Calculated properties

ordered Mg₀.₅Zn₀.₅Se (I4̄2d), Li on the Zn site
functional: r²SCAN+rVV10 with HSE06 band edges
remark: further charges may be stable
number of unpaired electrons in the 0 charge state: 1
number of unpaired electrons in the -1 charge state: 0.00

YIn₃S₆ (P2₁/m), Y antisite on the In site, 2e site (0.98, 0.25, 0.7)
functional: r²SCAN with HSE06 band edges
number of unpaired electrons in the +1 charge state: 1
number of unpaired electrons in the 0 charge state: 0.00

SrS₃ (P4̄2₁m), O on the S site, 4e site (0.18, 0.68, 0.47)
functional: r²SCAN with HSE06 band edges
remark: further charges may be stable
number of unpaired electrons in the +1 charge state: 1
number of unpaired electrons in the 0 charge state: 0.00

SrMg₂N₂ (P3̄m1), native N interstitial
functional: r²SCAN with HSE06 band edges
number of unpaired electrons in the +2 charge state: 1
number of unpaired electrons in the 0 charge state: 1
number of unpaired electrons in the -1 charge state: 0.00

NaLi2CuBr4 (I-42m), interstitial H
functional: r²SCAN+rVV10 with HSE06 band edges
number of unpaired electrons in the +1 charge state: 0.00
number of unpaired electrons in the 0 charge state: 1
number of unpaired electrons in the -1 charge state: 0.00

CuZn₂AlSe₄ (I4̄2m), N on the Se site
functional: r²SCAN with HSE06 band edges
remark: further charges may be stable
number of unpaired electrons in the 0 charge state: 1
number of unpaired electrons in the -1 charge state: 0.00

La₂Zr₂O₇ (Fd3̄m), native Zr interstitial
functional: r²SCAN with HSE06 band edges
remark: further charges may be stable
number of unpaired electrons in the +4 charge state: 0.00
number of unpaired electrons in the +2 charge state: 2
number of unpaired electrons in the -2 charge state: 0.00

Ga2Si2O7 (P21/c), Al on Si's site
functional: r²SCAN with HSE06 band edges
number of unpaired electrons in the +1 charge state: 0.00
number of unpaired electrons in the 0 charge state: 1
number of unpaired electrons in the -1 charge state: 0.00

AsSF (P2₁/m), F vacancy
functional: r²SCAN+rVV10 with HSE06 band edges
remark: further charges may be stable
number of unpaired electrons in the +1 charge state: 0.00
number of unpaired electrons in the 0 charge state: 1
number of unpaired electrons in the -1 charge state: 0.00

Ca₃In₂As₄ (Pnnm), As vacancy, 4g site at (0.26, 0.57, 0)
functional: r²SCAN+rVV10 with HSE06 band edges
number of unpaired electrons in the +1 charge state: 0.00
number of unpaired electrons in the 0 charge state: 1
number of unpaired electrons in the -1 charge state: 0.00

ordered CaSe₀.₂S₀.₈ (C2/m), Ca vacancy, Wyck. 2a, frac. coords. 0 0 0
functional: r²SCAN with HSE06 band edges
number of unpaired electrons in the -1 charge state: 1
number of unpaired electrons in the -2 charge state: 0.00

wurtzite-stannite Cu₂ZnGeS₄ (Pmn2₁), Cu antisite on the Zn site
functional: r²SCAN with HSE06 band edges
number of unpaired electrons in the 0 charge state: 1
number of unpaired electrons in the -1 charge state: 0.00

Cu₂MgSnS₄ (I4̄2m), Mg vacancy
functional: r²SCAN with HSE06 band edges
remark: further charges may be stable
number of unpaired electrons in the 0 charge state: 0.00
number of unpaired electrons in the -1 charge state: 1
number of unpaired electrons in the -2 charge state: 0.00

2H-MoS₂, H on the S site
functional: r²SCAN+rVV10 with HSE06 band edges
number of unpaired electrons in the +1 charge state: 0.00
number of unpaired electrons in the 0 charge state: 1
number of unpaired electrons in the -1 charge state: 2

Bi₂(SeO₃)₃ (P2₁/c), O vacancy, 4e site (0.06, 0.05, 0.43)
functional: r²SCAN with HSE06 band edges
remark: further charges may be stable
number of unpaired electrons in the +2 charge state: 0.00
number of unpaired electrons in the +1 charge state: 1
number of unpaired electrons in the 0 charge state: 0.00

hexagonal CdSe, As on the Se site
functional: r²SCAN+rVV10 with HSE06 band edges
number of unpaired electrons in the +3 charge state: 0.00
number of unpaired electrons in the +1 charge state: 0.00
number of unpaired electrons in the 0 charge state: 1
number of unpaired electrons in the -1 charge state: 0.00